First-principles data

Formula & Symmetry & Theory & Result \\
\hline
Y₂Sc₄Ga₃N₃ (yttrium scandium gallium nitride) & #15 & r2SCAN meta-GGA & N_4d(E_F) of Y in states/(eV·Y atom) 0.32; N_3d(E_F) of Sc in states/(eV·Sc atom) 0.32; N_4s(E_F) of Ga in states/(eV·Ga atom) 0.017; N_4p(E_F) of Ga in states/(eV·Ga atom) 0.12; N_2p(E_F) of N in states/(eV·N atom) 0.016 \\
CoZnSn & Cmcm & r2SCAN meta-GGA & N_3d(E_F) of Co in states/(eV·Co atom) 0.41; N_3d(E_F) of Zn in states/(eV·Zn atom) 0.007; N_5s(E_F) of Sn in states/(eV·Sn atom) 0.020; N_5p(E_F) of Sn in states/(eV·Sn atom) 0.12 \\